Computed values

rhombohedral Ca4 O6 Sn1 (R-3c, #167) was studied in hybrid DFT (HSE06), where its volume equals 13 Å3/atom.